[DFT-LDA] AlScN2 [P4/mmm, no. 123]: unit cell volume = 38.71 Å³, number of formula units Z = 1, volume per atom = 9.677 Å³
[SevenNet-l3i5 (machine-learned potential)] Ni2KSe2 [I4/mmm, no. 139]: unit cell volume (Z = 2) = 204.3 Å³
[r2SCAN meta-GGA] BAl3P3Sb [P3m1, no. 156]: unit cell volume = 162.5 Å³, number of formula units Z = 1
[DFT (PBE)] InAgLa2 [Fm-3m, no. 225]: unit cell volume (16 atoms) = 479.8 Å³, volume per atom = 29.99 Å³
[rSCAN] Ti2AgAs3 [P-4m2, no. 115]: unit cell volume (Z = 1) = 103.6 Å³
[DFT (PBEsol)] Al2NiTi [Pmn2_1, no. 31]: unit cell volume (Z = 2) = 111.6 Å³
[r2SCAN meta-GGA] Au4Zn4Sn [I4/m]: unit cell volume (18 atoms) = 315.5 Å³
[DFT-LDA] PbCd3Se4 [Pm-3m, no. 221]: unit cell volume (Z = 1) = 187.7 Å³, volume per atom = 23.47 Å³
[r²SCAN+rVV10] CsScSe2O6 [P6_3mc, no. 186]: unit cell volume = 338.0 Å³, number of atoms in the cell = 20
[DFT (PBEsol)] Ag6Cu6Sn3Sb [Pmm2]: unit cell volume = 259.7 Å³, number of formula units Z = 1
[DFT (PBE)] K2TaF4Cl2 [P4/mmm]: unit cell volume (Z = 1) = 221.6 Å³
[DFT-LDA] IrCu3 [Pmmm]: unit cell volume (4 atoms) = 47.14 Å³, volume per atom = 11.79 Å³
[Stillinger-Weber (force field)] cubic CdTe [F-43m, no. 216]: unit cell volume (Z = 4) = 275.4 Å³, volume per atom = 34.43 Å³
[MACE-MPA-0+D3(BJ) (machine-learned potential)] AuBiOSe [P4/nmm]: unit cell volume = 150.3 Å³, number of atoms in the cell = 8
[EAM (force field)] Ag [Fm-3m]: unit cell volume (4 atoms) = 68.40 Å³
[rev-vdW-DF2] α-GeS: unit cell volume (Z = 4) = 166.1 Å³, volume per atom = 20.76 Å³
[r²SCAN+D3(BJ)] SiWO4 [Cmmm, no. 65]: unit cell volume = 111.3 Å³, number of atoms in the cell = 12, volume per atom = 9.272 Å³
[r²SCAN+U] Li4Ni3Sn3Sb2O16 [Cm]: unit cell volume = 614.9 Å³, number of atoms in the cell = 56
[HISS] La3SeS2 [P-3m1]: unit cell volume (6 atoms) = 156.9 Å³
[vdW-DF2] TaInO4 [F-43m, no. 216]: unit cell volume = 756.3 Å³, number of formula units Z = 4
[HSE06 hybrid DFT] CrMo2Nb3C6 [C2/m, no. 12]: unit cell volume (Z = 2) = 259.3 Å³, volume per atom = 10.80 Å³
[PBE+D3(BJ)] InGaS2 [P-6m2]: unit cell volume = 190.0 Å³, number of formula units Z = 2
[HSE06 hybrid DFT] Sn2Pb2MgTe5 [Imm2, no. 44]: unit cell volume = 640.9 Å³, number of formula units Z = 2
[DFT (PBEsol)] CdS [I4/m, no. 87]: unit cell volume (Z = 8) = 472.1 Å³